InGaZnO4 (indium gallium zinc oxide) (No. 10), Ga vacancy next to Zn on the Ga site, ordered mixed crystal by DFT-HSE06 (remark: Zn_Ga–v_Ga(+1) can rearrange into a lower defect; the host may rearrange around Zn_Ga–v_Ga(+1)) → magnetic moment (q = +1) 3 Bohr magnetons
rutile GeO2 (No. 136), O vacancy next to N incorporated on the O sublattice by DFT-HSE06 → magnetic moment (q = +2) 1 Bohr magnetons, magnetic moment (q = +1) 0 Bohr magnetons, magnetic moment (q = -1) 0 Bohr magnetons
Ge, In–vacancy pair by DFT-HSE06 → magnetic moment (q = 0) 1 Bohr magnetons, magnetic moment (q = -2) 1 Bohr magnetons, magnetic moment (q = -3) 0 Bohr magnetons
o-HfO2 (No. 29), Al incorporated on the Hf sublattice by DFT-HSE06 → magnetic moment (q = 0) 1 Bohr magnetons, magnetic moment (q = -1) 0 Bohr magnetons
diamond cubic Si (Fd-3m), interstitial vanadium (V, which isn't a vacancy) by DFT-HSE06 → magnetic moment (q = +2) 3 Bohr magnetons, magnetic moment (q = +1) 4 Bohr magnetons
GaN (gallium nitride), Ga self-interstitial next to Mg incorporated on the Ga sublattice by DFT-HSE06 (remark: Mg_Ga–Ga_i(+2) has rearranged away from the named sites) → magnetic moment (q = +2) 0 Bohr magnetons
beta-Si3N4, Mg incorporated on the Si sublattice next to C incorporated on the Si sublattice by DFT-HSE06 → magnetic moment (q = 0) 0 Bohr magnetons, magnetic moment (q = -1) 1 Bohr magnetons, magnetic moment (q = -2) 0 Bohr magnetons
HfZrO4 (Pc), Sr on Hf's site next to Sr on Hf's site, an ordered alloy by DFT-HSE06 (remark: the host may rearrange around Sr_Hf–Sr_Hf(+1); a lower state of Sr_Hf–Sr_Hf(+1) may be missing) → magnetic moment (q = +1) 1 Bohr magnetons
α-Al2O3 (No. 167), N incorporated on the O sublattice next to Ge incorporated on the Al sublattice by DFT-HSE06 (remark: Ge_Al–N_O(+4) may not be converged) → magnetic moment (q = +4) 0 Bohr magnetons
quartz (SiO2) (No. 154), interstitial Na next to C incorporated on the O sublattice by DFT-HSE06 (remark: C_O–Na_i(+1) is lower with its parts further apart) → magnetic moment (q = +1) 2 Bohr magnetons
GaAs (gallium arsenide), Te incorporated on the As sublattice by DFT-HSE06 → magnetic moment (q = +1) 0 Bohr magnetons
AlN (aluminum nitride), Hf incorporated on the Al sublattice next to Ca incorporated on the Al sublattice by DFT-HSE06 → magnetic moment (q = +2) 2 Bohr magnetons, magnetic moment (q = +1) 1 Bohr magnetons, magnetic moment (q = 0) 0 Bohr magnetons, magnetic moment (q = -1) 1 Bohr magnetons